DFT results

Within r²SCAN, AgF6GaPd [P42nm] is found to have a Curie Weiss temperature of -4.3 K.

AgBr2F4Ir [P-1] was studied in r²SCAN, where its Curie Weiss temperature equals -8.4 K.

Br6MnNaTl [P312] was studied in r²SCAN+U+rVV10, where its Curie Weiss temperature equals -68 K.

Within r²SCAN, Fe2AlGe [Pm-3m] is found to have a Curie Weiss temperature of -1430 K.

Within r²SCAN+U, C-type CrO9P3 [Cc] is found to have a Curie Weiss temperature of 3.6 K.

Within r²SCAN+U, O6Ta2Ti [P42/mnm] is found to have a Curie Weiss temperature of -30 K.

C2CrY [P63/mmc] was studied in r²SCAN, where its Curie Weiss temperature equals -385 K.

NiV7 [I4/mmm] was studied in r²SCAN, where its Curie Weiss temperature equals 6.6 K.